r2SCAN and r2SCAN+rVV10 run on ZnInGaSe3S (space group P1) (remark: signs depend on the cell's orientation) finished: 31 component of the linear electro-optic tensor r = 0.22 pm/V, 51 component of the linear electro-optic tensor r = -0.19 pm/V, 62 component of the linear electro-optic tensor r = -0.16 pm/V, 32 component of the linear electro-optic tensor r = -0.16 pm/V, 13 component of the linear electro-optic tensor r = -0.12 pm/V, 33 component of the linear electro-optic tensor r = 0.12 pm/V